Task: estimate the r²SCAN+rVV10 result for orthorhombic Cl7CsLaY (space group Cmcm, No. 63).
Answer: magnetic moment 0.0 μB per atom

Q: What does DFT-PBE give for tetragonal Au2B2La (space group I4/mmm, No. 139)?
A: The density of states within about 0.2 eV of the Fermi level is 0.315 states/eV per atom.